Simulation summary

formula, symmetry, method, result
GdAuS2, "R-3m, no. 166", r²SCAN+rVV10, distance to the next valence band of its spin 0.00 eV
Si (111) with a HgCdO2 (100) overlayer, -, r²SCAN+rVV10 with HSE06 band edges, valence offset (film less substrate) -0.829 eV; conduction offset (film less substrate) -0.0945 eV